Computed values

Ga2Ca3Ge2 (space group C2/m) by DFT (r2SCAN) -> bulk modulus B0 50 GPa
Li3Cs2I5 (space group C2/m) by DFT (r2SCAN) -> bulk modulus B0 12 GPa
AlIr2La2 (space group Immm) by DFT (r2SCAN) -> bulk modulus B0 104 GPa
MgHg5S3Se3 (space group P3m1) by PET-OMat-S (machine-learned potential) -> bulk modulus B0 45 GPa